* tetragonal HfRh2Sc (P4/mmm, no. 123): r2SCAN meta-GGA volume of the unit cell (Z = 1) 68.00 Å³
* orthorhombic AsAuCs2 (Cmcm, no. 63): GGA-PBEsol volume of the unit cell (Z = 4) 562.9 Å³, volume per atom 35.18 Å³
* rhombohedral Al3Co2Ni2 (R-3m, no. 166): GGA-PBEsol volume of the unit cell (hexagonal axes) 253.6 Å³, number of formula units Z 3, volume per atom 12.07 Å³
* tetragonal Cl5CoK3 (I4/mcm, no. 140): r2SCAN+U+rVV10 volume of the unit cell (Z = 4) 958.7 Å³